First-principles data

At the LDA level, CrAg3Te4 (P-43m) (remark: another spin order may be lower) shows a total spin moment per formula unit of 1.12 μB.

At the r²SCAN+rVV10 level, BaMnAsF (P4/nmm) shows a total spin moment per formula unit of 0.00 μB.

According to r2SCAN, Cd2TeS (P-4m2) has a total spin moment per formula unit of 0.00 μB.

At the vdW-DF2 level, MnBi2Se4 (R-3m) (remark: other calculations of this phase find no net moment) shows a total spin moment per formula unit of 5.00 μB.

At the vdW-DF-cx level, TiMn7In (Imm2) (remark: doubtful; another spin order may be lower) shows a total spin moment per formula unit of 3.49 μB.

According to WC, MnNi2 (Fd-3m) (remark: not the ground state) has a total spin moment per formula unit of 4.90 μB.

At the r2SCAN level, CsAuCd4As2 (R-3m) shows a total spin moment per formula unit of 0.00 μB.

At the PBE+U level, Cr2VWO8 (Immm) shows a total spin moment per formula unit of 7.00 μB.